r2SCAN+rVV10 gives CrSBr [Pmmn] a M_tot (monolayer) of 3 μB per formula unit, a layer thickness between outermost atomic planes of 5.61 Å, a relaxation strain of the exfoliated layer of -0.2 %, a centre-to-centre layer separation in the crystal of 7.96 Å and a shortest interlayer contact distance d_min of 3.80 Å.